[BEEF-vdW, on RPBE's structures] Ti5Si4 (P41212), (110) surface: E_ads(O) from BEEF-vdW = -2.83 eV
[BEEF-vdW, on RPBE's structures] TaBeB (P-6m2), (10-11) surface: E_ads(O) from BEEF-vdW = -2.53 eV